DFT results

GaFeNiO4 (#74) | r²SCAN+U | compression modulus: 204 GPa